- Na3LiPd2H9 in P-3m1: r2SCAN E_form -0.2 eV/atom
- cubic Sr3PbSe4 in #221: r2SCAN+rVV10 E_form -2.0 eV/atom
- tetragonal RhCd2 in #123: r2SCAN E_form -0.2 eV/atom
- monoclinic HfZrSe2S4 in #6: r2SCAN+D4 E_form -1.4 eV/atom